Computed values

When the (11-20) surface of Mo2SeS3 (P3m1) is calculated with band alignment in G0W0 (on r2SCAN's bands), the E_vac − E_CBM (G0W0, most stable face) is 4.07 eV.